First-principles data

formula, symmetry, system, theory, remark, result
alpha-beryllium iodide, -, vacancy on the I sublattice, r²SCAN+rVV10 with HSE06 band edges, -, "PL FWHM (300 K, hole capture, initial charge 0) 0.73 eV"
Ca3AlN3, P21/c, "N vacancy, site 4e at 0.34 0.07 0.68", r²SCAN with HSE06 band edges, -, emission linewidth at room temperature for electron capture by the +2 charge state 0.48 eV
o-hafnium oxide, Pca2_1, Mg interstitial, HSE, further charges may be stable, "PL FWHM (300 K, hole capture, initial charge +1) 0.74 eV"
BaSi6ON8, Imm2, "vacancy on the N sublattice, 4c site (0.23, 0, 0.44)", r²SCAN with HSE06 band edges, further charges may be stable, "PL FWHM (300 K, hole capture, initial charge 0) 0.69 eV"
corundum-type Mg4Nb2O9, -, interstitial O, r²SCAN with HSE06 band edges, -, emission linewidth at room temperature for electron capture by the -1 charge state 0.73 eV
Sr2TaN3, C2/c, "vacancy on the N sublattice, at (0.17, 0.34, 0.37), Wyckoff 8f", r²SCAN with HSE06 band edges, further charges may be stable, emission linewidth at room temperature for electron capture by the +2 charge state 0.42 eV
ordered Cd0.2Zn0.8Se, I-4m2, vacancy on the Cd sublattice, r²SCAN with HSE06 band edges, -, emission linewidth at room temperature for electron capture by the -1 charge state 0.33 eV
Mg2TiO4, P4122, "N on O's site, site 8d at 0.26 0.48 0.98", r²SCAN with HSE06 band edges, further charges may be stable, emission linewidth at room temperature for electron capture by the 0 charge state 0.78 eV
Mg3Te2Se, Cc, "F at the Te position, Wyckoff position 4a (0.39, 0.08, 0.14)", r²SCAN+rVV10 with HSE06 band edges, -, "PL FWHM (300 K, hole capture, initial charge 0) 0.59 eV"
B4 zinc oxide, -, Ir at the Zn position, r²SCAN with HSE06 band edges, further charges may be stable, emission linewidth at room temperature for electron capture by the +3 charge state 0.62 eV
tetragonal lanthanum vanadate, -, H interstitial, r²SCAN with HSE06 band edges, -, "PL FWHM (300 K, hole capture, initial charge 0) 0.75 eV"
wurtzite GaN, P63mc, W on Ga's site, r²SCAN with HSE06 band edges, further charges may be stable, emission linewidth at room temperature for electron capture by the +3 charge state 0.51 eV
kyanite (Al2SiO5), P-1, "Ti at the Al position, atomic position 2i: 0.45, 0.7, 0.7", r²SCAN with HSE06 band edges, -, "PL FWHM (300 K, hole capture, initial charge 0) 0.79 eV"
LuAG (LuAG), -, vacancy on the O sublattice, r²SCAN with HSE06 band edges, further charges may be stable, "PL FWHM (300 K, hole capture, initial charge +1) 0.81 eV"
LiB13C2, Imma, "vacancy on the B sublattice, at (0, 0.25, 0.86) on a 4e lattice site", r²SCAN with HSE06 band edges, further charges may be stable, emission linewidth at room temperature for electron capture by the 0 charge state 0.48 eV
Hf2N2S, Immm, vacancy on the Hf sublattice, r²SCAN with HSE06 band edges, -, emission linewidth at room temperature for electron capture by the +2 charge state 0.51 eV
Sr3Ga2O6, I4/mmm, Sr on Ga's site, r²SCAN with HSE06 band edges, -, emission linewidth at room temperature for electron capture by the 0 charge state 0.67 eV
Ba3(VO)2(PO4)4, P-1, "K on Ba's site, site 2i at 0.42 0.79 0.41", r²SCAN with HSE06 band edges, further charges may be stable, emission linewidth at room temperature for electron capture by the 0 charge state 0.72 eV
Sr3Al3Ge2SbO14, P321, "N at the O position, on the 6g position, fractional coordinates 0.16, 0.7, 0.33", r²SCAN with HSE06 band edges, -, emission linewidth at room temperature for electron capture by the 0 charge state 0.74 eV
ordered In0.25Ga1.75O3, P-1, "N at the O position, atomic position 2i: 0.46, 0.19, 0.97", r²SCAN with HSE06 band edges, -, emission linewidth at room temperature for electron capture by the 0 charge state 0.66 eV
zinc-blende GeSi, F-43m, interstitial As, r²SCAN with HSE06 band edges, -, "PL FWHM (300 K, hole capture, initial charge -1) 0.17 eV"
CsK2Ho(PO4)2, P-3m1, "N on O's site, site 6i at 0.18 0.82 0.66", r²SCAN with HSE06 band edges, -, emission linewidth at room temperature for electron capture by the 0 charge state 0.78 eV
BaSi2O2N2, Pbcn, vacancy on the Si sublattice, r²SCAN with HSE06 band edges, -, emission linewidth at room temperature for electron capture by the +1 charge state 0.93 eV
BaGa4O7, Pmn21, "N on O's site, site 4b at 0.23 0.85 0.36", r²SCAN with HSE06 band edges, -, emission linewidth at room temperature for electron capture by the 0 charge state 0.70 eV